At the SevenNet-0 (machine-learned potential) level, CrTiCoSi (F-43m) shows a unit cell volume of 197.2 Å³, a number of atoms in the cell of 16 and a volume per atom of 12.32 Å³. At the DFT-PBEsol level, Pd1 Pt1 Si2 (Pmn21) shows a unit-cell volume (8 atoms) of 117.8 Å³. According to rVV10, C6H8B2Te4 (P-1) has a cell volume (Z = 1) of 323.2 Å³ and a volume per atom of 16.16 Å³. At the DFT-r2SCAN level, Hf3 N5 Ta1 (Cm) shows a volume of the conventional unit cell (18 atoms) of 218.2 Å³. According to r2SCAN+rVV10, Co2 N1 S4 (Pca21) has a unit cell volume of 805.8 Å³ and a number of formula units Z of 8. According to DFT-PBEsol, Cr4 Mo1 N3 (P63/mmc) (remark: not the ground state; doubtful) has a conventional cell volume (16 atoms) of 156.4 Å³. According to DFT-r2SCAN, RbSrCO3F (P-6m2) has a unit cell volume (Z = 1) of 116.2 Å³ and a volume per atom of 16.60 Å³. At the r2SCAN+D3(BJ)-ATM level, Ga1 In1 S2 (P21/m) shows a conventional cell volume of 217.6 Å³ and a number of formula units Z of 2. At the DFT-r2SCAN level, Ge1 Zn2 (Fm-3m) shows a unit cell volume (Z = 4) of 211.9 Å³. At the DFT-r2SCAN level, Sr2CuTeO6 (I4/m) shows a unit cell volume (20 atoms) of 251.2 Å³. According to DFT-PBEsol, NbFe6Ge4Si2 (P6/mmm) (remark: doubtful) has a volume of the unit cell of 162.9 Å³ and a number of atoms in the cell of 13. At the vdW-DF3-opt2 level, thortveitite-type Cu2As2O7 shows a cell volume of 275.7 Å³ and a number of atoms in the cell of 22. At the DFT-r2SCAN level, Cd3 S1 Se1 Te1 (P63mc) shows a volume of the conventional unit cell of 356.3 Å³ and a number of atoms in the cell of 12. According to DFT-r2SCAN, LiGaSe2 (Pna21) has a unit cell volume of 375.5 Å³, a number of atoms in the cell of 16 and a volume per atom of 23.47 Å³. At the r2SCAN+rVV10 level, LiAsTeO6 (P321) shows a unit-cell volume of 273.0 Å³ and a number of atoms in the cell of 27. At the DFT-PBEsol level, Hf6 Mo2 Pd3 W1 (Cmmm) (remark: doubtful: it relaxed to a cell whose proportions differ from the given one's by over 8%) shows a conventional cell volume of 424.4 Å³, a number of formula units Z of 2 and a volume per atom of 17.68 Å³. According to DFT-PBE, O5 Ta2 (Pmmn) has a unit cell volume (Z = 2) of 198.0 Å³. At the r2SCAN+rVV10 level, Al1 Ca2 Ge1 O6 (Fm-3m) shows a unit cell volume of 410.8 Å³ and a number of formula units Z of 4. According to DFT-PBEsol, Pb1 Te1 (P63/mmc) has a unit cell volume of 135.7 Å³ and a number of formula units Z of 2. At the PET-OMat-S (machine-learned potential) level, Co1 Cu3 (Fm-3m) shows a unit cell volume (16 atoms) of 185.6 Å³ and a volume per atom of 11.60 Å³. At the DFT-r2SCAN level, Mg1 O5 Ru2 (Cmcm) shows a cell volume V of 379.5 Å³ and a number of formula units Z of 4. At the DFT (LDA) level, Cd1 Pb1 Te2 (R3m) shows a volume of the conventional unit cell (hexagonal axes) of 425.0 Å³ and a number of atoms in the cell of 12. At the r2SCAN+rVV10 level, Sr2SiTe2S2 (P21/m) shows a cell volume (Z = 2) of 395.6 Å³ and a volume per atom of 28.26 Å³. According to DFT-r2SCAN, Al1 Cu1 H1 Ta1 (P4/nmm) has a unit cell volume (Z = 2) of 90.88 Å³. At the SevenNet-0 (machine-learned potential) level, Al4 Ir2 Mn1 (R-3m) shows a unit cell volume (hexagonal axes) of 318.4 Å³, a number of atoms in the cell of 21 and a volume per atom of 15.16 Å³. According to CHGNet 0.3.0 (machine-learned potential), L21 Co2ZrGa has a volume of the unit cell (16 atoms) of 224.0 Å³ and a volume per atom of 14.00 Å³. At the DFT-r2SCAN level, Au3 S1 Se3 V1 (R3m) shows a cell volume (hexagonal axes, 24 atoms) of 636.0 Å³. According to SevenNet-0 (machine-learned potential), Cd2BiSbO6 (R-3) has a volume of the unit cell (hexagonal axes) of 428.8 Å³ and a number of atoms in the cell of 30. According to MACE-MPA-0 (machine-learned potential), C1 Ge6 Si6 Ta1 (R3m) has a cell volume (hexagonal axes) of 841.1 Å³ and a number of formula units Z of 3. At the MS2 level, Al1 Ru1 (P213) shows a volume of the conventional unit cell of 109.9 Å³ and a number of formula units Z of 4. At the DFT-HSE06 level, Ag1 Cl7 Rb2 (C2/m) shows a cell volume V of 651.6 Å³ and a number of atoms in the cell of 20. According to DFT-r2SCAN, Al3 Ga3 Zn1 (P63/m) has a unit cell volume (14 atoms) of 231.8 Å³.